GGA-PBEsol gives strontium nitride chloride in R3̄m a softest optical mode frequency at q = 0 (negative if unstable) of 108.0 cm^-1, an average lattice thermal conductivity at 300 K of 3.773 W m⁻¹ K⁻¹, a lattice thermal conductivity perpendicular to the c axis at 300 K of 4.579 W m⁻¹ K⁻¹, a c-axis component of the lattice thermal conductivity tensor at 300 K of 2.163 W m⁻¹ K⁻¹ and an isotropic average of the lattice thermal conductivity tensor at 300 K in the absence of isotopic disorder of 3.832 W m⁻¹ K⁻¹.
HSE06 + spin-orbit coupling gives hole carriers in molybdenum trioxide in Pc a thermoelectric power (TEP) at 300 K with doping of 1e+18 per cubic centimetre of 722 μV K⁻¹, a thermoelectric power (TEP) at 300 K with doping of 1e+19 per cubic centimetre of 524 μV K⁻¹, a thermoelectric power (TEP) at 300 K with doping of 1e+20 per cubic centimetre of 334 μV K⁻¹ and a thermoelectric power (TEP) at 300 K with doping of 1e+21 per cubic centimetre of 169 μV K⁻¹.
BLYP gives Mg2Cd3S3Se2 in R3m (+3% biaxial strain in the (0001) plane) an average volume per atom of 28.3 Å³/atom.
r²SCAN predicts that Sr₇AuGa₁₆Te₁₆Se₁₆ in P2 has a mass density of 5.09 g/cm3, an E_hull (compound itself excluded from the hull) of 46 meV/atom and an energy of cohesion of 3.42 eV per atom.
GGA-PBEsol predicts that In₂GaAlSb₄ in I4̄2m (remark: doubtful: the gap is so narrow that the bands may be crossed or inverted) has a calculated minimum vertical band gap of 0.082 eV.
r²SCAN gives TaRhSi in Pnma a zz component of the Ta electric-field-gradient tensor in its principal axis system of -11.6 ×10²¹ V/m², an EFG asymmetry parameter η at the Ta site of 0.30, a Ta quadrupolar coupling magnitude of 891 MHz, a highest ν_NQR(Ta) of 189 MHz, a zz component of the Rh electric-field-gradient tensor in its principal axis system of 1.47 ×10²¹ V/m² and an EFG asymmetry parameter η at the Rh site of 0.22.
r²SCAN gives Na₃MoO₃N in Pmn2₁ a calculated bandgap of 4.16 eV.
the study of doping limits (r²SCAN, against HSE06's band edges) gives NaZnP in P4/nmm an n-type doping limit (E_CBM − E_F) of 0.52 eV, a p-type doping limit above the VBM of -0.61 eV and a doping limit (lesser of n-type and p-type) of -0.61 eV.
r²SCAN+rVV10 gives C₁₄H₁₃N₃O₂ in P1̄ an effective mass of electrons of 12.00 m_e.
r²SCAN+rVV10 gives Nb3ICl7 in P3m1 a net magnetisation M of the isolated layer of 1 μB per formula unit, a vertical distance between the top and bottom atoms of a layer of 3.85 Å, a strain ε of the layer when freed from the bulk of 0.0 %, a bulk interlayer spacing of 6.82 Å and a minimum interlayer atom–atom distance of 3.59 Å.
r²SCAN gives Ba₂SrTe₃ in P3̄m1 an average volume per atom of 41.9 Å³/atom.
r²SCAN predicts that a Pt₂Si/ZnO(0001) Schottky junction has an interfacial energy σ of 0.00 J/m2.
GGA-PBEsol predicts that Hf₂WAl₃ in R3̄m (remark: without LO-TO splitting) has a highest phonon wavenumber at q = 0 (without LO–TO splitting) of 493 cm^-1.
r²SCAN+rVV10 predicts that tin(II) bromide in C2/m has an average first-shell bond length around the Br site of 2.963 Å.
MS2 predicts that InSbSe₂ in C2/m has a calculated minimum vertical band gap of 0.598 eV.
r²SCAN predicts that AmTaN₃ in Pnma has a zz component of the Ta electric-field-gradient tensor in its principal axis system of -10.1 ×10²¹ V/m², an EFG asymmetry parameter η at the Ta site of 0.76, a Ta quadrupolar coupling magnitude of 775 MHz and a highest ν_NQR(Ta) of 156 MHz.
r²SCAN + spin-orbit coupling gives n-type conduction in gamma-magnesium silver antimonide (remark: The undoped crystal's own electrons and holes change the coefficient by 10 μV/K or more up to 10²¹ per cm³ at 300 K, up to 10²¹ at 600 K and up to 10²¹ at 900 K, and the second set's often at heavier doping and lower temperature too. Those values hang on the overlap, and on giving electrons and holes the same relaxation time. r2SCAN can close a real gap. HSE06 gives these bands no gap) a thermoelectric power (TEP) at 900 K with doping of 1e+18 per cubic centimetre of 0 μV K⁻¹, a thermoelectric power (TEP) at 900 K with doping of 1e+19 per cubic centimetre of 0 μV K⁻¹, a thermoelectric power (TEP) at 900 K with doping of 1e+20 per cubic centimetre of -2 μV K⁻¹ and a thermoelectric power (TEP) at 900 K with doping of 1e+21 per cubic centimetre of -23 μV K⁻¹.
r²SCAN gives SrFeAl₄ in Pmma a magnetic moment of 0.00 μB/atom.
r²SCAN gives the (001) facet of SbO(PO₄) in C2/c (outermost layer half a plane of Sb, subsurface O) a height of occupied surface states above the valence-band maximum (VBM) of 0.94 eV and a directionally averaged tensile surface stress of 0.2 N/m.
r²SCAN+rVV10 predicts that Cs₆Ag₂Br₃Cl in C2/m has an effective mass of electrons of 0.66 m_e.
r²SCAN+rVV10 gives TlLuSe₂ in R3̄m a nearest-neighbour bond length d(Lu–Se) of 2.81 Å and a nearest-neighbour bond length d(Tl–Se) of 3.28 Å.
r²SCAN+rVV10 gives Cu₂MnSiTe₄ in I4̄2m a B_0 of 56 GPa.
r²SCAN predicts that Ni3In2Sb in P6/mmm has a formation energy from the elements of -0.17 eV per atom.
optB88-vdW gives TeSe₂ in C2 (remark: doubtful: it relaxed to a cell whose proportions differ from the given one's by over 8%) a softest optical mode frequency at q = 0 (negative if unstable) of 99.03 cm^-1.